DFT results

## (111) vanadium monoarsenide surface in Cmcm
RPBE results
DFT-RPBE adsorption energy E_ads of H: -0.08 eV
DFT-RPBE adsorption energy E_ads of O: -0.24 eV
hydrogen adsorption energy minus oxygen adsorption energy calculated with the RPBE functional: 0.16 eV

## (013) Hf₃As₂ surface in Pnma
RPBE results
DFT-RPBE adsorption energy E_ads of H: -1.115 eV

## (0001) Li₂CuAs surface in P6₃/mmc, slab: large
RPBE results
DFT-RPBE adsorption energy E_ads of H: 0.19 eV
RPBE E_ad(CO): -0.28 eV
relative adsorption energy E_ad(H) − E_ad(CO) at the RPBE level: 0.47 eV